Ca<sub>4</sub>N<sub>2</sub>HI [R-3m, rhombohedral] | DFT-r2SCAN | lowest zone-center optical phonon frequency (negative if imaginary): 64.25 1/cm | average high-frequency dielectric constant: 5.061 | mean long-wavelength refractive index: 2.250 | birefringence (n<sub>e</sub> − n<sub>o</sub>): -0.013
Pb<sub>4</sub>CGe<sub>3</sub> [P-4m2, tetragonal] | PET-OMat-S (machine-learned potential) | lowest zone-center optical phonon frequency (negative if imaginary): 26.47 1/cm